With r2SCAN, we obtain for Cu<sub>2</sub>ZnO<sub>4</sub> in Fd-3m, #227 a volume of the unit cell (56 atoms) of 568.2 Å³. Calculations on LiTaTe<sub>2</sub> in P6<sub>3</sub>/mmc, #194 with optB88-vdW yield a volume of the unit cell of 183.4 Å³, a number of formula units Z of 2 and a volume per atom of 22.93 Å³. Calculations on InAl3AsBi3 in Cm with MACE-MPA-0 (machine-learned potential) yield a volume of the unit cell (16 atoms) of 508.1 Å³. Calculations on SrCuTeF in P2<sub>1</sub>/m, #11 with r2SCAN yield a volume of the unit cell of 165.7 Å³, a number of formula units Z of 2 and a volume per atom of 20.71 Å³.